{"formula": "rhombohedral Na4BaAs2", "sg": "R-3m", "xc": "DFT-PBEsol", "remark": "without LO-TO splitting", "top optical phonon [cm⁻¹]": 214}
{"formula": "12L-perovskite Ba4CeIr3O12", "xc": "DFT-r2SCAN", "energy of formation [eV per atom]": -2.27}
{"formula": "K2LiSbO4", "sg": "I-4", "xc": "DFT-r2SCAN", "field gradient Vzz (Li) [×10²¹ V/m²]": 0.158, "field gradient's asymmetry (Li)": 0.00, "quadrupole coupling size (Li) [MHz]": 0.153, "highest NQR line (Li) [MHz]": 0.076, "field gradient Vzz (Sb) [×10²¹ V/m²]": 3.70, "field gradient's asymmetry (Sb)": 0.00}
{"formula": "C14 LuMg2", "sg": "P63/mmc", "xc": "DFT-r2SCAN", "remark": "metallic, and in good metals electrons carry most of the heat", "electronic thermal conductivity by Wiedemann Franz at 300 K [W/(m K)]": 29, "bulk over shear modulus": 1.60, "longitudinal sound speed [km/s]": 4.17, "transverse sound speed [km/s]": 2.43, "mean sound speed [km/s]": 2.70, "Debye temperature [K]": 276, "minimum lattice thermal conductivity [W/(m K)]": 0.59}